We ran r2SCAN+rVV10 on BaCu2As4 (I4/mmm) and found that its unit-cell volume is 311.8 Å³ and its number of formula units Z is 2. We ran DFT (PBE) on AlIn2N4Y (Cm) and found that its unit-cell volume is 242.2 Å³, its number of formula units Z is 2 and its volume per atom is 15.14 Å³. When γ-Zn3(PO4)2 (P21/c) is calculated with DFT (r2SCAN), the unit-cell volume is 318.5 Å³, the number of atoms in the cell is 26 and the volume per atom is 12.25 Å³. We ran DFT (r2SCAN) on Fe3LiMg2Te6 (P-31m) and found that its unit-cell volume is 287.5 Å³ and its number of formula units Z is 1. When B2Pd13 (P-1) is calculated with DFT (r2SCAN), the unit-cell volume is 211.5 Å³ and the number of atoms in the cell is 15. We ran DFT (PBEsol) on As5Bi3 (R3m) and found that its unit-cell volume (hexagonal axes) is 627.2 Å³, its number of atoms in the cell is 24 and its volume per atom is 26.13 Å³. When AsTeY (P4/nmm) is calculated with r2SCAN+rVV10, the unit-cell volume is 149.3 Å³, the number of atoms in the cell is 6 and the volume per atom is 24.89 Å³. We ran PET-OMAD-S (machine-learned potential) on ordered LiCl0.5Br0.5 (Amm2) and found that its unit-cell volume (8 atoms) is 156.2 Å³. When Bi2NiV6 (P-62m) is calculated with PET-OMat-S (machine-learned potential), the unit-cell volume is 148.8 Å³ and the number of formula units Z is 1. When RbI (I4/m) is calculated with rev-vdW-DF2, the unit-cell volume (16 atoms) is 990.1 Å³. When CsNa2O8P2Sc (P-3m1) is calculated with r2SCAN+D3(BJ)-ATM, the unit-cell volume (14 atoms) is 189.3 Å³. When PdTaNbS4Se2 (Cm) is calculated with SCAN+rVV10, the unit-cell volume is 365.9 Å³ and the number of formula units Z is 2.